## BaMg2Ni [Cmcm]
r2SCAN results
ε_2 at 3 eV excluding the intraband (Drude) term: 7.2
ε_2 at 5 eV excluding the intraband (Drude) term: 2.6

## Bi2Se2S [No. 62], Ni_Bi, Wyck. 4c, x/a = 0.01, y/b = 0.25, z/c = 0.17
r²SCAN+rVV10 with HSE06 band edges results
remark: further charges may be stable
E(3+/-) - E_VBM: 0.57 eV
E_CBM - E(3+/-): 0.97 eV
E(-/2-) - E_VBM: 1.08 eV
E_CBM - E(-/2-): 0.46 eV

## ZrTiNi4 [F-43m]
r2SCAN results
Zr-4d N(E_F) per eV per Zr atom: 0.95
Ti-3d N(E_F) per eV per Ti atom: 1.73
Ni-3d N(E_F) per eV per Ni atom: 0.69

## ThRh2Ge2 [No. 139]
r2SCAN results
ε_2 at 0.5 eV excluding the intraband (Drude) term: 51
ε_2 at 0.75 eV excluding the intraband (Drude) term: 39
ε_2 at 1 eV excluding the intraband (Drude) term: 21
ε_2 at 1.25 eV excluding the intraband (Drude) term: 20
ε_2 at 1.5 eV excluding the intraband (Drude) term: 21
ε_2 at 2 eV excluding the intraband (Drude) term: 18

## BaIr2GaGe [No. 129]
r2SCAN results
reflectivity for light of wavelength 450 nm: 52 %
reflectivity for light of wavelength 550 nm: 48 %
reflectivity for light of wavelength 633 nm: 52 %
reflectivity for light of wavelength 650 nm: 52 %

## CsAgSiF6 [No. 149]
HSE06+BSE results
lowest direct exciton binding energy: 3.171 eV

## LaTaO4 [I41/a]
r2SCAN results
Fröhlich α (electrons): 6.14
effective longitudinal optical phonon frequency: 59 meV

## C14H16N2O6Zn [No. 2]
r²SCAN + spin-orbit coupling results
r2SCAN gap with SOC: 3.02 eV

## KEuSiS4 [No. 11]
r2SCAN results
mean K Bader volume: 21.9 Å^3
mean Eu Bader volume: 18.3 Å^3
mean Si Bader volume: 5.4 Å^3
mean S Bader volume: 32.7 Å^3

## monoclinic ZrO2 [P21/c], Ca on Zr's site next to Si on Zr's site
r2SCAN results
remark: the host may rearrange around Ca_Zr–Si_Zr(0)
metastable E(0/-) - E_VBM: 0.97 eV

## La2Ir3AgGe4 [No. 115]
r2SCAN results
real part of the relative permittivity at 633 nm: -3.4
absorptive part ε_2 of the complex permittivity for 633 nm light: 11

## TaMo2B2 [No. 65]
r2SCAN results
magnetic moment: 0.00 μB per atom

## Cs2Ag2Cl5 [No. 123]
r²SCAN+rVV10 results
electronic DOS at the Fermi energy: 0.17 per eV per atom

## SmZnPO [No. 166]
r2SCAN results
static relative permittivity: 17.7

## ThS3 [Cmcm]
r²SCAN+rVV10 shifted to the HSE06 gap results
calculated absorption onset relative to the band gap: 0.63 eV
absorption threshold for vertical transitions at α = 10 μm⁻¹: 3.79 eV
direct contribution to the absorption coefficient at 589 nm: 0.00 per μm
ideal solar conversion efficiency of a 0.5 micron thick PV cell without phonon-assisted absorption: 3.1 %

## K2ThGe2O6 [No. 12]
r2SCAN results
atomic volume: 17.1 Å³/atom

## MgHgSi2P4 [No. 82]
HSE06 results
calculated minimum direct band gap: 2.21 eV
calculated E_gap with SO coupling: 2.19 eV

## Y2TiPt3Ga4 [P-4m2]
r2SCAN results
shear modulus G: 26.6 GPa
E-modulus: 74.6 GPa
Poisson coefficient: 0.40
ρ_calc: 9.78 g/cm3
hydrostatic bulk modulus: 124 GPa
universal anisotropic index: 1.3

## 4H-SiC [P63mc], interstitial Ru
DD-RSH-CAM results
E(2+/+) - E_VBM: 2.24 eV
E_CBM - E(2+/+): 1.12 eV
E(-/2-) - E_VBM: 2.66 eV
E_CBM - E(-/2-): 0.69 eV

## YFeAl11 [No. 12]
r2SCAN results
magnetic moment: 0.00 μB per atom

## Hf4CoAg [No. 123]
r2SCAN results
shear modulus G: 63 GPa
E-modulus: 163 GPa

## Fr4Na4TeSe3 [I4mm]
r2SCAN results
E_form: -1.25 eV/atom

## TiTaRu2Si4 [P4mm]
LAK results
remark: doubtful: it includes the strain energy of another functional's geometry
E_form: -0.31 eV/atom

## RbErZnS3 [No. 63]
r²SCAN+rVV10 shifted to the HSE06 gap results
remark: 4f levels left out
absorption threshold for vertical transitions at α = 1 μm⁻¹: 3.79 eV
calculated absorption onset relative to the band gap: 0.14 eV
absorption threshold for vertical transitions at α = 10 μm⁻¹: 4.40 eV
direct contribution to the absorption coefficient at 589 nm: 0.00 per μm
ideal solar conversion efficiency of a 0.5 micron thick PV cell without phonon-assisted absorption: 0.3 %

## CuC2NH2Br [P-1]
r²SCAN + spin-orbit coupling results
remark: The undoped crystal's own electrons and holes change the coefficient by 10 μV/K or more up to 10¹⁹ per cm³ at 900 K, and the second set's often at heavier doping and lower temperature too. Those values hang on the gap, and on giving electrons and holes the same relaxation time. r2SCAN usually makes a gap too narrow. HSE06 gives these bands a gap of 2.04 eV
undoped electrical conductivity over relaxation time at 600 K: 0.00071 ×10¹⁸ per Ω m s
undoped electrical conductivity over relaxation time at 900 K: 0.026 ×10¹⁸ per Ω m s

## Ca6SbO8 [No. 225]
r2SCAN results
Ca-3d N(E_F) per eV per Ca atom: 0.049
Sb-5s N(E_F) per eV per Sb atom: 0.82
Sb-5p N(E_F) per eV per Sb atom: 0.004
O-2p N(E_F) per eV per O atom: 0.13

## KBeInF6 [No. 11]
r²SCAN + spin-orbit coupling results
valence-band spin splitting: 0.00 meV
spin-splitting parameter α of the valence band: 0.00 eV Å
magnitude of the conduction-band spin splitting: 0.00 meV
coefficient α of the linear-in-k spin splitting in the conduction band: 0.00 eV Å

## C16H32N4O8S2 [No. 2]
r²SCAN+rVV10 results
E_form: -0.42 eV/atom

## K2LiMnH6 [No. 225]
r2SCAN results
atomic volume: 11.8 Å³/atom

## CuIn2AsSe2 [No. 119], +3% (001) biaxial strain, out-of-plane dimension fixed
MACE-MPA-0 (machine-learned potential) results
remark: without LO-TO splitting
maximum zone-center phonon frequency (no LO-TO splitting): 199 cm⁻¹

## orthorhombic AgCu2PS4(010)/rhombohedral GeSb2Te4(0001) interface
r²SCAN+rVV10 with HSE06 band edges results
VBO (AgCu2PS4 − GeSb2Te4): -1.29 eV
CBO (AgCu2PS4 − GeSb2Te4): 0.973 eV

## In2CrPuO8 [No. 65]
r²SCAN+U results
magnetic moment at the Cr site: 1.73 Bohr magnetons
magnetic moment at the Pu site: 2.35 Bohr magnetons